Calculated properties

Compound & Symmetry & System & Method & Remark & Result \\
\hline
Ru$_{2}$Si$_{3}$ & P2$_{1}$/c & - & r²SCAN & - & ΔE$_{f}$ -0.61 eV/atom \\
In$_{x}$Ga$_{1-x}$P (x = 0.8125)/InAs$_{1-x}$P$_{x}$ (x = 0.6875) interface on InP(110) & - & - & HSE06 + spin-orbit coupling & - & conduction-band edge of the second layer above that of the first layer -0.082 eV; valence-band edge of the first layer above that of the second layer -0.184 eV; theoretical energy gap of the first layer 1.310 eV; theoretical energy gap of the second layer 1.043 eV \\
PrMg$_{3}$ & Fm$\bar{3}$m & - & r²SCAN & - & C11 64.1 GPa; C12 28.1 GPa; C44 41.6 GPa \\
YTlGeI$_{6}$ & P312 & - & PBE0 & - & cell volume per atom 44.7 A^3/atom \\
MgCd$_{2}$S$_{3}$ & Cmc2$_{1}$ & - & r2SCANh & - & net magnetization 0.00 μB/atom \\
U$_{2}$Pt$_{2}$Sn & P4/mbm & - & GGA-PBEsol & - & electronic DOS in a window of about ±0.2 eV centered on the Fermi energy 2.704 states/eV per atom; near-E$_{F}$ spin polarization 74.90 %; max. atomic spin moment m$_{s}$ 1.625 Bohr magnetons \\
SnO(SeO$_{3}$) & Ima2 & at 300 kelvin & r²SCAN & - & median group speed of heat-conducting phonon modes 2.3 km s⁻¹ \\
Mn$_{3}$Ge$_{2}$ & R$\bar{3}$m & - & r²SCAN & - & modulus of rigidity 70 GPa; elastic modulus (E) 159 GPa \\
CsYbS$_{2}$ & R$\bar{3}$m & at 300 kelvin & r2SCAN+rVV10 & - & cubic anharmonic force as a percentage of the harmonic force at classical thermal displacements 22; percentage share of four-phonon interactions in the scattering of heat-conducting phonons 25; 100 × κ$_{C}$/(κ$_{P}$ + κ$_{C}$) 1 \\
Ca2 O6 Pb1 Pt1 & P2_1/c, monoclinic & - & r²SCAN & - & electric field gradient V$_{zz}$ at Ca -3.02 ×10²¹ V/m²; electric field gradient asymmetry η at the calcium nucleus 0.58; modulus of the calcium nuclear quadrupole coupling e²Qq/h 2.98 MHz; highest-frequency Ca NQR line 0.617 MHz; electric field gradient V$_{zz}$ at Pb -5.75 ×10²¹ V/m²; electric field gradient asymmetry η at the lead nucleus 0.60 \\
Li$_{5}$MoO$_{5}$ & C2/m & - & r²SCAN & - & T$_{MF}$ 336 K; Weiss constant θ -290 K; bandwidth of the spin-wave dispersion 271 meV; max. magnon speed 160 km s⁻¹; slowest magnon speed 0.77 km s⁻¹ \\
amorphous SiO$_{2}$/largely crystalline HfO$_{2}$ stack with an P–Li oxide layer, 75% P and 25% Li & - & - & r2SCAN with HSE06's opening & a learned potential made the glass & theoretical slab band gap 4.635 eV \\
K$_{2}$Ni(H$_{2}$P$_{2}$O$_{7}$)$_{2}$·2H$_{2}$O & P$\bar{1}$ & - & r2SCAN+U & - & Pugh's ratio B/G 1.83; longitudinal speed of sound 4.26 km s⁻¹; v$_{t}$ 2.39 km s⁻¹; mean sound velocity v$_{m}$ 2.66 km s⁻¹; Debye characteristic temperature 353 K; minimum lattice thermal conductivity 0.99 W/(m K) \\
Eu$_{2}$SiS$_{4}$ & P2$_{1}$/m & neutral V$_\text{Eu}$ center (site 1 of 2), 28-atom host supercell & r²SCAN & - & theoretical largest spacing between adjacent energy levels near the Fermi level 1.614 eV; theoretical electronic gap between occupied and empty levels 0.000 eV \\
BaZrO3 & Imma & holes & HSE06 + spin-orbit coupling & - & absolute Seebeck coefficient S(T = 600 K) at doping level N = 1e+18 cm⁻³ 812 uV/K; absolute Seebeck coefficient S(T = 600 K) at doping level N = 1e+19 cm⁻³ 614 uV/K; absolute Seebeck coefficient S(T = 600 K) at doping level N = 1e+20 cm⁻³ 416 uV/K; absolute Seebeck coefficient S(T = 600 K) at doping level N = 1e+21 cm⁻³ 220 uV/K \\
Ni$_{2}$AuGe$_{4}$ & R$\bar{3}$m & - & r²SCAN & - & spectral width of the hyperbolic regime 0.00 eV; ⟨ε$_{2}$^inter⟩ (800–2500 nm) 36 \\
Rb$_{3}$TlF$_{6}$ & I4/mmm & - & r²SCAN & - & electron band mass 0.67 m₀ \\
tetragonal GeO$_{2}$ & - & (Ga$_\text{Ge}$ + Ga$_\text{Ge}$) complex & HSE & - & pair binding energy (energy released on pairing) for (Ga$_\text{Ge}$–Ga$_\text{Ge}$)[0] from Ga$_\text{Ge}$[0] + Ga$_\text{Ge}$[0] 0.24 eV; pair binding energy (energy released on pairing) for (Ga$_\text{Ge}$–Ga$_\text{Ge}$)[-] from Ga$_\text{Ge}$[-] + Ga$_\text{Ge}$[0] 0.18 eV; pair binding energy (energy released on pairing) for (Ga$_\text{Ge}$–Ga$_\text{Ge}$)[2-] from Ga$_\text{Ge}$[-] + Ga$_\text{Ge}$[-] -0.37 eV \\
B32 NaTl & - & - & r²SCAN & - & mean Bader charge on sodium atoms 0.78 e; mean Bader charge on thallium atoms -0.78 e \\
Ba3Al(BO3)3 & R-3 & B vacancy, in the growth that favours it most & r2SCAN with HSE06 band edges & - & formation energy with the Fermi level at midgap 2.07 eV \\
Al$_{2}$SiTe & I$\bar{4}$2d & shear strain of +2.25% between the [001] and [100] directions & PBE0 & - & theoretical bandgap 2.19 eV \\
Zr$_{2}$ZnSi & P2$_{1}$/m & - & r²SCAN & - & interband part of Im ε(ω) at a photon energy of 3 eV 13; interband part of Im ε(ω) at a photon energy of 5 eV 8.4 \\
Rb$_{3}$LaBi$_{2}$S$_{6}$ & C2/m & - & r2SCAN+rVV10 shifted to the HSE06 gap & - & refractive index at 589 nm normal to the ab plane 2.53; refractive index at 589 nm for light polarized along a 2.79; refractive index along the b axis at 589 nm 2.79 \\
Y2NiIn8 & P4/mmm & - & r²SCAN & - & ħω_ph at 50% of cumulative ρ(77 K) 11 meV \\